Computed values

| crystal | symmetry | method | result |
|---|---|---|---|
| SrCaMgAg | F$\bar{4}$3m | DFT-r2SCAN | density of electronic states at ε$_F$ 0.88 per eV per atom |
| Pd$_2$AgBi$_2$ | Immm | DFT-r2SCAN | hyperbolic window width 0.00 eV; interband ε$_2$ averaged over 800–2500 nm 38 |
| C14H4Br6N4 | P-1 | r2SCAN+D3(BJ)-ATM+SOC | calculated bandgap energy 2.03 eV |
| MgBeSi$_2$N$_4$ | Pmn2$_1$ | DFT-r2SCAN | r2SCAN electronic dielectric constant 4.19 |